Simulation summary

compound	space group	functional	result
K2Li4UO6	P-3m1	r²SCAN shifted to the HSE06 gap + SOC	n∞ 1.76; high-frequency relative permittivity 3.09; real part of the complex refractive index at 589 nm 1.79; long-wavelength Δn 0.007; birefringence Δn at 589 nm 0.010; V-number 38
AgIrK2H6	P-3m1	r²SCAN shifted to the HSE06 gap	n∞ 1.87; high-frequency relative permittivity 3.50; real part of the complex refractive index at 589 nm 1.93; long-wavelength Δn 0.209; birefringence Δn at 589 nm 0.252; V-number 21
C6H12F6O8S4Sr	C2/c	r²SCAN+rVV10 shifted to the HSE06 gap	n∞ 1.57; high-frequency relative permittivity 2.45; real part of the complex refractive index at 589 nm 1.58; long-wavelength Δn 0.038; birefringence Δn at 589 nm 0.040; V-number 67
FrCm(SeO4)2	P-3	r²SCAN shifted to the HSE06 gap	n∞ 1.64; high-frequency relative permittivity 2.68; real part of the complex refractive index at 589 nm 1.65; long-wavelength Δn 0.021; birefringence Δn at 589 nm 0.021; V-number 53
C16H16Se2	P21/c	r²SCAN+rVV10 shifted to the HSE06 gap	n∞ 1.91; high-frequency relative permittivity 3.64; real part of the complex refractive index at 589 nm 1.97; long-wavelength Δn 0.179; birefringence Δn at 589 nm 0.203; V-number 22
C18H17F3N2	P-1	r²SCAN+rVV10 shifted to the HSE06 gap	n∞ 1.77; high-frequency relative permittivity 3.12; real part of the complex refractive index at 589 nm 1.84; long-wavelength Δn 0.280; birefringence Δn at 589 nm 0.388; V-number 13
Rb2SBr6	Fm-3m	r²SCAN+rVV10 shifted to the HSE06 gap	n∞ 2.44; high-frequency relative permittivity 5.96; real part of the complex refractive index at 589 nm 2.95; direct-transition absorption onset at α = 1 × 10⁴ cm⁻¹ 2.35 eV; calculated excess of the optical onset over the energy gap 0.34 eV; direct-transition absorption onset at α = 10 × 10⁴ cm⁻¹ 2.43 eV
Bi2Ba4S	I4/mmm	r²SCAN+rVV10 shifted to the HSE06 gap	n∞ 3.08; high-frequency relative permittivity 9.48; real part of the complex refractive index at 589 nm 3.29; long-wavelength Δn 0.181; birefringence Δn at 589 nm 0.258; direct-transition absorption onset at α = 1 × 10⁴ cm⁻¹ 1.17 eV
TlSbO2	C2/c	r²SCAN+rVV10 shifted to the HSE06 gap	n∞ 2.30; high-frequency relative permittivity 5.30; real part of the complex refractive index at 589 nm 2.44; long-wavelength Δn 0.158; birefringence Δn at 589 nm 0.199; direct-transition absorption onset at α = 1 × 10⁴ cm⁻¹ 3.29 eV
PbMgRbCs	P21/m	r²SCAN shifted to the HSE06 gap + SOC	n∞ 3.55; high-frequency relative permittivity 12.6; real part of the complex refractive index at 589 nm 2.69; long-wavelength Δn 0.706; birefringence Δn at 589 nm 0.529; direct-transition absorption onset at α = 1 × 10⁴ cm⁻¹ 0.56 eV
C14H8F6N2	P21/c	r²SCAN+rVV10 shifted to the HSE06 gap	n∞ 1.80; high-frequency relative permittivity 3.23; real part of the complex refractive index at 589 nm 1.90; long-wavelength Δn 0.240; birefringence Δn at 589 nm 0.328; V-number 8.3
C5H6S4	C2/c	r²SCAN+rVV10 shifted to the HSE06 gap	n∞ 2.11; high-frequency relative permittivity 4.44; real part of the complex refractive index at 589 nm 2.29; long-wavelength Δn 0.389; birefringence Δn at 589 nm 0.521; V-number 5.7
TlNaCs2Cl4	P2/m	r²SCAN+rVV10 shifted to the HSE06 gap	n∞ 1.72; high-frequency relative permittivity 2.96; real part of the complex refractive index at 589 nm 1.75; long-wavelength Δn 0.015; birefringence Δn at 589 nm 0.016; V-number 31
MnLuKS3	Cmcm	r²SCAN shifted to the HSE06 gap	n∞ 2.17; high-frequency relative permittivity 4.73; real part of the complex refractive index at 589 nm 2.28; long-wavelength Δn 0.192; birefringence Δn at 589 nm 0.250; V-number 14
Cs3KPo2	P-4m2	r²SCAN shifted to the HSE06 gap + SOC	n∞ 2.03; high-frequency relative permittivity 4.10; real part of the complex refractive index at 589 nm 2.39; long-wavelength Δn 0.001; birefringence Δn at 589 nm 0.004; direct-transition absorption onset at α = 1 × 10⁴ cm⁻¹ 2.01 eV
ZnSr2AsN	P21/m	r²SCAN shifted to the HSE06 gap	n∞ 2.74; high-frequency relative permittivity 7.49; real part of the complex refractive index at 589 nm 3.24; long-wavelength Δn 0.388; birefringence Δn at 589 nm 0.694; direct-transition absorption onset at α = 1 × 10⁴ cm⁻¹ 1.80 eV
TaO2At	Cmcm	r²SCAN shifted to the HSE06 gap + SOC	n∞ 2.76; high-frequency relative permittivity 7.64; real part of the complex refractive index at 589 nm 2.76; long-wavelength Δn 0.027; birefringence Δn at 589 nm 0.226; direct-transition absorption onset at α = 1 × 10⁴ cm⁻¹ 1.28 eV
Ba2PuTcO6	Fm-3m	r²SCAN shifted to the HSE06 gap	n∞ 2.26; high-frequency relative permittivity 5.12; real part of the complex refractive index at 589 nm 2.38; V-number 10; direct-transition absorption onset at α = 1 × 10⁴ cm⁻¹ 2.76 eV; calculated excess of the optical onset over the energy gap 0.05 eV
HgCrNpO6	C2/c	r²SCAN shifted to the HSE06 gap	n∞ 2.35; high-frequency relative permittivity 5.50; real part of the complex refractive index at 589 nm 2.69; long-wavelength Δn 0.405; birefringence Δn at 589 nm 0.592; direct-transition absorption onset at α = 1 × 10⁴ cm⁻¹ 2.10 eV
Mn2MgPbF8	Cmmm	r²SCAN+U shifted to the HSE06 gap	n∞ 1.57; high-frequency relative permittivity 2.45; real part of the complex refractive index at 589 nm 1.58; long-wavelength Δn 0.030; birefringence Δn at 589 nm 0.030; V-number 47
AlTe	Fmm2	r²SCAN+rVV10 shifted to the HSE06 gap	n∞ 2.72; high-frequency relative permittivity 7.42; real part of the complex refractive index at 589 nm 3.01; long-wavelength Δn 0.189; birefringence Δn at 589 nm 0.219; direct-transition absorption onset at α = 1 × 10⁴ cm⁻¹ 2.74 eV
Mg2K2O3	P21/c	r²SCAN shifted to the HSE06 gap	n∞ 1.65; high-frequency relative permittivity 2.71; real part of the complex refractive index at 589 nm 1.67; long-wavelength Δn 0.021; birefringence Δn at 589 nm 0.023; V-number 40
Ac2O2CN2	P-3m1	r²SCAN shifted to the HSE06 gap	n∞ 1.92; high-frequency relative permittivity 3.68; real part of the complex refractive index at 589 nm 1.95; long-wavelength Δn 0.279; birefringence Δn at 589 nm 0.305; V-number 37
In2PoS2	I41md	r²SCAN+rVV10 shifted to the HSE06 gap	n∞ 2.56; high-frequency relative permittivity 6.56; real part of the complex refractive index at 589 nm 2.91; long-wavelength Δn 0.077; birefringence Δn at 589 nm 0.035; direct-transition absorption onset at α = 1 × 10⁴ cm⁻¹ 2.12 eV